Formula; Symmetry; Case; Functional; Remark; Result
La4Ni3Pb4; R3; -; r²SCAN; -; calculated E_g^SOC 0.00 eV
Sr2ScSbO6; P21/c; Co on Sc's site, in the growth that favours it most; r2SCAN with HSE06 band edges; further charges may be stable; "ΔE_f(q = 0) with the Fermi energy at the VBM 0.47 eV; ΔE_f(q = -1) with the Fermi energy at the VBM 2.76 eV; ΔE_f(q = -2) with the Fermi energy at the VBM 7.71 eV"
Bi2O2Se(103) (I4/mmm) deposited on RbO(001) (Immm); -; -; r2SCAN+rVV10; -; "work of separation 0.40 J m-2; shortest interatomic distance across the interface 2.83 Å; dipole-induced potential shift at the interface 2.70 eV"
AgInTeS; Cc, No. 9; Ag-on-In antisite defect (AgIn), in the growth environment that most promotes this defect; r2SCAN+rVV10 with HSE06 band edges; further charges may be stable; "ΔE_f(q = -1) with the Fermi energy at the VBM 1.70 eV; ΔE_f(q = -2) with the Fermi energy at the VBM 2.62 eV"
Ti3Ni4Zn2; P-3m1, No. 164; -; r²SCAN; -; "bare intraband plasma frequency ħω_p 2.62 eV; smallest principal Drude plasma energy ħω_p 2.44 eV; position of the lowest plasmon resonance 14.62 eV; solar energy absorption of an opaque layer 42 %; daylight transmittance of a 10 nm film 19 %; width of the hyperbolic frequency range 0.00 eV"
SrNi2(PO4)2·2H2O; C2/m, No. 12; -; r2SCAN+U shifted to the HSE06 gap; -; "direct absorption onset at α = 1 μm⁻¹ 5.77 eV; calculated energy difference ΔE (absorption onset minus band gap) 0.21 eV; direct absorption onset at α = 10 μm⁻¹ 6.39 eV; direct absorption coefficient at 589 nm 0.00 per μm; theoretical maximum power conversion efficiency of a 0.5 μm thick solar cell from direct absorption 0.0 %"
PtSe; P4_2/m, No. 84; temperature: 300; Boltzmann equation in PET-MAD, on a structure that the potential relaxed and DFT didn't; -; "off-diagonal fraction κ_OD/κ_L at 300 K (phonon Boltzmann transport, MLFF) 0.58 %; 4ph share of the total scattering rate of heat-carrying phonons at 300 K (phonon BTE with an ML potential) 8.2 %; mean free path above which phonons carry half of the heat at 300 K (Boltzmann transport, machine-learned potential) 222.9 nm; κ_ph(300 K) along a from Boltzmann transport with a machine-learned force field 21.95 W/(m K); MLIP-based phonon thermal conductivity in the b direction at 300 K from Boltzmann transport theory 21.95 W/(m K); κ_L,c(300 K) from MLIP + phonon BTE 18.27 W/(m K)"
ZnGeAsP; Cc, No. 9; -; r²SCAN; -; "maximum longitudinal piezoelectric modulus e 0.18 C/m²; longitudinal piezoelectric d constant maximised over direction 1.2 pC/N; largest shear piezoelectric strain coefficient 2.3 pC/N; absolute value of the hydrostatic piezoelectric charge coefficient 0.6 pC/N; effective g_33 along the optimum direction 10.3 mV m/N; maximum piezoelectric coupling k² for the thickness mode 0.2 %"
CH2N4O; P4_12_12, No. 92; -; r2SCAN+rVV10; -; "elastic tensor component C11 15.6 GPa; elastic tensor component C12 13.2 GPa; elastic tensor component C13 13.1 GPa; elastic tensor component C33 27.5 GPa; elastic tensor component C44 8.8 GPa; elastic tensor component C66 24.0 GPa"
Be3CdZn3S7; R3m, No. 160; -; PET-OMAD-S (machine-learned potential); -; lowest Γ-point phonon frequency excluding acoustic modes (imaginary reported as negative) 33.90 cm^-1
ScInTeO6; P-31c, No. 163; -; HSE06; -; calculated bandgap 3.73 eV
Hf2ZrN; Cmmm, No. 65; -; r²SCAN; metallic, and in good metals electrons carry most of the heat; "electronic part of the thermal conductivity at 300 K derived from the electrical resistivity via the W–F law 30 W/(m K); Pugh's ratio B/G 1.77; longitudinal sound velocity v_L 4.81 km s⁻¹; v_t 2.73 km s⁻¹; average sound speed v_avg 3.03 km s⁻¹; Debye temperature (Θ_D) 347 K; minimum lattice thermal conductivity κ_min 0.84 W/(m K)"
ordered Sn0.5625Si0.4375; P3m1, No. 156; at p = 2 GPa; GFN1-xTB (tight binding); -; cell volume per atom 27.1 Å^3/atom
Zn(C4H6N2)(HPO3); P2_12_12_1, No. 19; -; HSE06; -; calculated direct gap E_g^dir 6.04 eV
Cr2Co; Fd-3m, No. 227; (111)-plane biaxial strain: -1.5%, cell clamped out of plane; PBEsol; without LO-TO splitting; highest Γ-point phonon frequency 376 cm^-1
Fe2Al3Si3; P2_1/c, No. 14; dilute substitutional B impurity at the Si site (BSi); r²SCAN; with a chemical potential of 0.0 eV for the replaced atom; impurity solution energy relative to its pure element 0.40 eV
Rb2Ag2TiSe4; C222, No. 21; -; r2SCAN+rVV10; -; "density-of-states mass of conduction electrons 0.96 m_e; N_C (300 K) 2.3e+19 cm⁻³; E_CB2 − E_CB1 0.32 eV; hole mass 0.76 m_e; density of states effective mass of holes 2.1 m_e; 300 K effective density of valence-band states N_V 7.7e+19 cm⁻³"
NbRuIrPt; Pmmm, No. 47; -; r²SCAN; metallic, and in good metals electrons carry most of the heat; "Pugh's ratio B/G 1.61; longitudinal sound velocity v_L 5.88 km s⁻¹; v_t 3.42 km s⁻¹; average sound speed v_avg 3.80 km s⁻¹; Debye temperature (Θ_D) 460 K; minimum lattice thermal conductivity κ_min 1.2 W/(m K)"
K5PaSe5; C2/m, No. 12; -; r2SCAN+rVV10; -; "number of 3p electrons per potassium atom in filled states 6.0; occupied K 3p band center relative to the valence band maximum -13.12 eV; number of 6d electrons per protactinium atom in filled states 2.7; number of 5f electrons per protactinium atom in filled states 1.7; occupied Pa 5f band center relative to the valence band maximum -0.67 eV; number of 4p electrons per selenium atom in filled states 4.9"
Pd2CuZn; Cmmm, No. 65; -; PBEsol; -; "electronic density of states near the Fermi level (within about 0.4 eV) 0.233 states/eV per atom; highest zone-center phonon frequency of the computed cell 234.3 cm^-1"
CrV3C2N2; P-6m2; -; r²SCAN; -; magnetization M 0.36 μB/atom
Na2Te; P6_3/mmc, No. 194; -; HSE06+D3; -; calculated bandgap 2.56 eV
AgMnF4; P2_1/c, No. 14; -; r2SCAN+U; -; "E_hull 0.0 meV per atom; density ρ 5.08 g/cm³"
matteuccite (NaHSO4·H2O); -; (010)-oriented surface, top layer O (out of HO), then H (out of HO) and H; r²SCAN; -; surface formation energy 0.22 J m-2